According to r2SCAN, LaHS (P-6m2) has an enthalpy of formation of -1.81 eV per atom.

At the HSE06 + spin-orbit coupling level, electrons in Cd(CH4N2S)2(SCN)2 (P-1) shows a peak τ-scaled power factor σS²/τ at 300 K of 11 ×10¹⁰ W/(m K² s), a peak τ-scaled power factor σS²/τ at 600 K of 15 ×10¹⁰ W/(m K² s) and a peak τ-scaled power factor σS²/τ at 900 K of 15 ×10¹⁰ W/(m K² s).

At the r2SCAN level, YAgInSn (Pmmm, no. 47) shows a spectral width of the hyperbolic regime of 0.00 eV and a mean imaginary part of the interband dielectric function from 800 to 2500 nm of 31.

At the r2SCAN+rVV10 with HSE06 band edges level, the point defect N_S in orpiment (As2S3) (Wyck. 4e, frac. coords 0.39 0.62 0.9, defect's lowest-energy growth limit) shows a formation energy (charge +1, Fermi level at VBM) of 2.59 eV, a formation energy (charge 0, Fermi level at VBM) of 3.03 eV and a formation energy (charge -1, Fermi level at VBM) of 3.83 eV.

According to r2SCAN, Ca2TiIrO6 (P21/c, no. 14) has an ωp of 1.66 eV, an rms band velocity at the Fermi level of 1.77 ×10⁵ m/s, a product of electrical resistivity ρ and carrier mean free path λ of 33.7 ×10⁻¹⁶ Ω m², a lowest plasma frequency ωp of 1.55 eV, a highest plasma frequency ωp in any direction of 1.79 eV and a figure of merit ρλ along the optimal transport axis of 29.8 ×10⁻¹⁶ Ω m².

At the r2SCAN level, ThMo2Si2C (P4/mmm) shows an absorption cross section per unit volume of a small sphere in water from 400 to 700 nm of 13 μm²/μm³ and an absorption cross section per unit volume of a small sphere in water from 700 to 1350 nm of 4.5 μm²/μm³.

According to PBEsol, Ba2IrNiO6 (I4/mmm) (on the lattice of Sr2IrNiO6) has a lowest zone-centre optic mode frequency (negative when imaginary) of 131.0 cm⁻¹.

According to r2SCAN, a self-localized electron in rhombohedral LaAlO3 (R-3c, no. 167) (remark: no self-trapped carrier was found) has a stabilisation energy of the self-trapped state of 0.00 eV.

According to r2SCAN+rVV10 shifted to the HSE06 gap, KCu2TcCl8 (P-1) has a calculated E_onset − Eg of 0.02 eV, a lowest photon energy with direct absorption coefficient α_dir ≥ 10 μm⁻¹ of 1.04 eV, a direct optical absorption coefficient α at λ = 589 nm of 3.0 per μm and a theoretical maximum power conversion efficiency of a 0.5 μm thick solar cell from direct absorption of 28.2 %.

According to r2SCAN+rVV10, PdP2O6(010) [Pmna] on a CdS(100) [F-43m] substrate has a d_min (film–substrate) of 2.32 Å.

At the diffusion Monte Carlo on cohesion (with LDA's fixed nodes) level, NaIO3 (R3m, no. 160) shows an atomisation energy per atom calculated with diffusion QMC of 2.91 eV per atom.

At the r2SCAN with HSE06 band edges level, Ta2Co on GaAs(001) (remark: this method failed its lab check) shows an n-type barrier height of 0.70 eV and a p-type barrier height of 0.53 eV.

According to HSE06, C10H8N2O5 (Ima2, no. 46) has a calculated smallest direct band-gap energy Eg,dir of 2.10 eV and a calculated band gap with SOC of 2.10 eV.

At the r2SCAN level, Fe5NiPt2 (Pbam, no. 55) shows a D(EF) of 0.76 per eV per atom.

According to HSE06 + spin-orbit coupling, positive charge carriers (holes) in LaY3O6 (Ia-3, no. 206) has a peak τ-scaled power factor σS²/τ at 300 K of 11 ×10¹⁰ W/(m K² s), a peak τ-scaled power factor σS²/τ at 600 K of 15 ×10¹⁰ W/(m K² s) and a peak τ-scaled power factor σS²/τ at 900 K of 17 ×10¹⁰ W/(m K² s).

According to r2SCAN+rVV10, C21H24O8S2 (P1) has an average Bader volume per C atom of 9.7 Å³, an average Bader volume per H atom of 6.7 Å³, an average Bader volume per O atom of 16.9 Å³ and an average Bader volume per S atom of 6.3 Å³.

At the r2SCAN with HSE06 band edges level, La on Ti's site in cubic SrTiO3 (Pm-3m) (remark: The perfect crystal gains by a distortion that a defect or a carrier set off in another calculation, so it is probably unstable at 0 K, and these numbers are for the undistorted form) shows a (-/+) thermodynamic transition level above the valence band edge of 0.92 eV and a (-/+) thermodynamic transition level below the conduction band edge of 2.41 eV.

At the PBEsol level, La4O5 (I4/m) shows a density ρ of 6.55 g/cc, an E_compound − E_competing phases of 204 meV per atom and a DOS(EF) of 0.37 per eV per atom.

According to r2SCAN+U, Sr2YNi2AlO7 (Ima2, no. 46) has a maximum spin moment within an atomic sphere of 1.61 Bohr magnetons and an energy of the most stable non-altermagnetic spin configuration with respect to the most stable altermagnetic one of -1.0 meV per magnetic atom.

According to HSE06+D3, CaAgSI (R-3m, no. 166) has a density ρ of 4.612 g/cc, a ⟨dNN⟩ of 2.819 Å, a lattice parameter along the a axis of 4.258 Å, a length of lattice vector c of 42.22 Å and a mean S-site bond distance (CN = 7) of 2.752 Å.

At the r2SCAN level, Li2ErTmS4 (P2/m, no. 10) shows a first-neighbor distance r(Tm–S) of 2.69 Å, a first-neighbor distance r(Er–S) of 2.70 Å and a first-neighbor distance r(Li–S) of 2.71 Å.

At the r2SCAN+rVV10 level, amorphous Si0.5N0.5:H (8 at.% H, density 2.984 g/cm³) (remark: a learned potential made the glass; this method failed its lab check; its conductivities tend to be low) shows a kAF (T = 600 K) of 1.56 W/m-K.

At the r2SCAN level, K3Y3RhO8 (R-3m, no. 166) shows a n(O 2p) per atom summed over filled states of 5.0 and a centre of gravity of the occupied O 2p states with respect to the top of the valence band of -2.61 eV.

At the r2SCAN+rVV10 level, Ba3Ca2Bi3 (P63/mcm, no. 193) (remark: metallic, and in good metals electrons carry most of the heat) shows a B/G ratio of 1.62, a longitudinal sound velocity of 3.00 km/s, a sound velocity vT (shear mode) of 1.75 km/s, a mean sound speed of 1.94 km/s, a Debye temperature TD of 170 K and a minimum lattice thermal conductivity κ_min of 0.31 W/m-K.